[r2SCAN] Mn5Co3 (space group Cmmm), (110) surface, ending in half a plane of Mn over Co: γ_surf = 2.48 J m⁻²